Task: estimate the r²SCAN result for the Co-Ag-Cu compound CoAgCu₆ (space group Pmm2, orthorhombic).
Answer: magnetic moment 0.00 μB per formula unit

Q: What does GGA-PBEsol give for the Fe-Pt-Ni compound Fe₂PtNi (space group P3m1, trigonal) (remark: doubtful; another spin order may be lower)?
A: The magnetic moment is 6.32 μB per formula unit.

Q: What does r2SCAN+rVV10 give for cryolite-type Na₃ScCl₆?
A: The magnetic moment is 0.00 μB per formula unit.

Task: estimate the r²SCAN result for the sodium nickel oxide Na₄NiO₄ (space group P4₂/nmc, tetragonal).
Answer: magnetic moment 0.00 μB per formula unit

Task: estimate the r²SCAN result for the lithium cadmium germanide Li₂CdGe (space group P4/nmm, tetragonal).
Answer: magnetic moment 0.00 μB per formula unit

Task: estimate the r2SCAN+rVV10 result for La₂SbCl₂ (space group P3̄m1, trigonal).
Answer: magnetic moment 0.00 μB per formula unit

Task: estimate the rev-vdW-DF2 result for PdP₂Br₆ (space group R3̄, rhombohedral).
Answer: magnetic moment 0.00 μB per formula unit

Task: estimate the r²SCAN result for Li2B2S5 (space group Cmcm).
Answer: magnetic moment 0.00 μB per formula unit